Calculated properties

r²SCAN run on Ba3VO6 (No. 36) finished: modulus of rigidity (G) = 18.8 GPa, tensile modulus = 50.1 GPa, Poisson coefficient = 0.34, ρ = 4.69 g cm⁻³, bulk modulus B = 49.4 GPa, universal elastic anisotropy index = 0.94
r²SCAN run on Gd2ZnO4 (No. 12) finished: modulus of rigidity (G) = 52.4 GPa, tensile modulus = 138 GPa, Poisson coefficient = 0.32, ρ = 7.16 g cm⁻³, bulk modulus B = 118 GPa, universal elastic anisotropy index = 0.94
r²SCAN run on Ba6Pt2Zn (P-31m) finished: modulus of rigidity (G) = 8.5 GPa, tensile modulus = 22.0 GPa, Poisson coefficient = 0.29, ρ = 5.04 g cm⁻³, bulk modulus B = 17.8 GPa, universal elastic anisotropy index = 0.12
r2SCAN+rVV10 run on InPS4 (No. 2) finished: modulus of rigidity (G) = 11.9 GPa, tensile modulus = 29.8 GPa, Poisson coefficient = 0.26, ρ = 3.27 g cm⁻³, bulk modulus B = 17.0 GPa, universal elastic anisotropy index = 2.0; vs experimental value: InPS4 (tetragonal, I-4): density 3.16 g/cm³
r2SCAN+rVV10 run on OsIr2 (No. 164) finished: modulus of rigidity (G) = 262 GPa, tensile modulus = 646 GPa
r²SCAN run on ordered FeGe0.5Si0.5 (No. 123) finished: modulus of rigidity (G) = 85.1 GPa, tensile modulus = 228 GPa, Poisson coefficient = 0.34, ρ = 8.08 g cm⁻³, bulk modulus B = 236 GPa, universal elastic anisotropy index = 1.2
r²SCAN run on Ca3Pd2C12 (No. 166) finished: modulus of rigidity (G) = 83 GPa, tensile modulus = 206 GPa
r²SCAN run on MgPdCuSi (No. 216) finished: modulus of rigidity (G) = 30.2 GPa, tensile modulus = 83.9 GPa, Poisson coefficient = 0.39, ρ = 6.68 g cm⁻³, bulk modulus B = 129 GPa, universal elastic anisotropy index = 2.1
r2SCAN+rVV10 run on Y8Si3Te3S (No. 166) finished: modulus of rigidity (G) = 42.1 GPa, tensile modulus = 104 GPa, Poisson coefficient = 0.23, ρ = 4.85 g cm⁻³, bulk modulus B = 65.1 GPa, universal elastic anisotropy index = 0.93
r²SCAN run on NbMnB2 (No. 62) finished: modulus of rigidity (G) = 178 GPa, tensile modulus = 434 GPa, Poisson coefficient = 0.22, ρ = 7.13 g cm⁻³, bulk modulus B = 254 GPa, universal elastic anisotropy index = 0.13
r2SCAN+rVV10 run on Cd2Si2As3P (No. 5) finished: modulus of rigidity (G) = 36 GPa, tensile modulus = 93 GPa
r²SCAN run on Y6AgS4 (No. 63) finished: modulus of rigidity (G) = 44.0 GPa, tensile modulus = 112 GPa, Poisson coefficient = 0.28, ρ = 5.01 g cm⁻³, bulk modulus B = 83.5 GPa, universal elastic anisotropy index = 0.41
r²SCAN run on Mn2AgAl (No. 225) finished: modulus of rigidity (G) = 35 GPa, tensile modulus = 93 GPa
r²SCAN run on Sr2NiCuN (No. 123) finished: modulus of rigidity (G) = 33.9 GPa, tensile modulus = 86.6 GPa, Poisson coefficient = 0.28, ρ = 5.09 g cm⁻³, bulk modulus B = 62.8 GPa
r²SCAN run on YMnGa (P4/nmm) finished: modulus of rigidity (G) = 46 GPa, tensile modulus = 114 GPa
r²SCAN run on SrMgZnGa2 (No. 119) finished: modulus of rigidity (G) = 36.3 GPa, tensile modulus = 88.1 GPa, Poisson coefficient = 0.21, ρ = 4.80 g cm⁻³, bulk modulus B = 51.2 GPa, universal elastic anisotropy index = 0.12
r²SCAN run on Fe4Co3Rh (P4/mmm) finished: modulus of rigidity (G) = 104 GPa, tensile modulus = 266 GPa, Poisson coefficient = 0.28, ρ = 8.72 g cm⁻³, bulk modulus B = 200 GPa, universal elastic anisotropy index = 0.61